a (20-1)-oriented monoclinic MnSe6Ta2 surface (space group C2/m) (Se-terminated, with 2 Se beneath) was studied in r²SCAN+rVV10, where its outer atoms move out from slab middle (Se) equals 0.00 Å.
BaSrSbI (space group R3m) was studied in SevenNet-0 (machine-learned potential), where its lowest optical phonon at the zone centre (negative if imaginary) equals 52.34 cm⁻¹.
HoTl(100) on a ZrN(100) substrate was studied in r²SCAN+rVV10, where its work of separation equals 2.40 J/m², its shortest distance across equals 2.49 Å and its contact potential equals 1.28 eV.
K2PdF6 (space group Fm-3m) was studied in HSE06, where its calculated band gap equals 4.64 eV.
orthorhombic N3NbZr2 (space group Immm) was studied in LDA, where its density of states within about 0.2 eV of the Fermi level equals 0.346 states/eV per atom.
Within r²SCAN+rVV10, Rb2TbErSe4 (space group P2/m) is found to have a volume of 29.9 Å³ per atom.
Within r²SCANh, LaPbO2Br (space group I4mm) (-1% biaxial strain in the (001) plane) is found to have a calculated band gap of 4.16 eV.
monoclinic CoO3Zn (space group C2/c) was studied in r²SCAN+U, where its Curie Weiss temperature equals -45 K.